Calculations on Cs5Ti2S6 in C2/c with r²SCAN+rVV10 yield a nearest neighbours (Ti–S) of 2.24 Å and a nearest neighbours (Cs–S) of 3.36 Å.